1. BaIn$_2$Se$_4$ (space group Fddd), point defect Sn$_\text{In}$, 32h site at (0.12, 0.26, 0.75): DD-RSH-CAM E(0/+1) - E$_{VBM}$ 2.41 eV, E$_{CBM}$ - E(0/+1) 0.80 eV, E(-1/0) - E$_{VBM}$ 2.52 eV, E$_{CBM}$ - E(-1/0) 0.69 eV
2. Pr$_2$Be$_2$GeO$_7$ (space group P$\bar{4}$2$_1$m): DFT (r2SCAN) rms vibrational amplitude of praseodymium in the c direction at 298 K 0.067 Å, rms vibrational amplitude of praseodymium in a direction perpendicular to c at 298 K 0.060 Å, rms vibrational amplitude of beryllium in the c direction at 298 K 0.069 Å, rms vibrational amplitude of beryllium in a direction perpendicular to c at 298 K 0.075 Å, rms vibrational amplitude of germanium in the c direction at 298 K 0.059 Å, rms vibrational amplitude of germanium in a direction perpendicular to c at 298 K 0.055 Å
3. AlGeSe$_3$ (space group P$\bar{3}$1m): r2SCAN+rVV10 principal EFG component V$_{zz}$ at the Al site -0.22 ×10²¹ V/m², η of the EFG at Al 0.00, magnitude of the Al quadrupole coupling constant 0.788 MHz, highest Al NQR frequency 0.236 MHz, principal EFG component V$_{zz}$ at the Ge site -7.95 ×10²¹ V/m², η of the EFG at Ge 0.00
4. Ca$_2$Rh$_2$Al (space group Immm): DFT (r2SCAN) interband part of Im ε(ω) at a photon energy of 3 eV 11, interband part of Im ε(ω) at a photon energy of 5 eV 4.3
5. Hg$_2$Sb$_3$Br (space group C2/c): hybrid DFT (HSE06) theoretical band gap 1.23 eV
6. SnPTe$_3$ (space group R$\bar{3}$): r2SCAN+D3(BJ) (remark: doubtful: it includes the strain energy of another functional's geometry) enthalpy of formation 0.09 eV/atom
7. YAgGe$_2$S$_6$ (space group C2/c): hybrid DFT (HSE06) theoretical band gap 2.50 eV
8. BaV2F12 (space group C2): r2SCAN+rVV10 and r2SCAN frequency of the strongest Raman-active phonon 661 cm⁻¹, area percentage of the strongest Raman peak 19, scattering efficiency of the strongest Raman-active phonon 69 ×10⁻⁹ per cm per sr, Raman efficiency (total) 360 ×10⁻⁹ per cm per sr, mean optical dielectric constant 2.50